Calculated properties

1. C3H4CdIN3S (space group P21/c): r2SCAN+rVV10 energy above hull 226 meV/atom, cohesive energy 4.19 eV/atom, density 2.98 g/cm³, formation energy with spin-orbit coupling -0.130 eV/atom